PdP4 [C2/c] / r²SCAN / calculated band gap 0.00 eV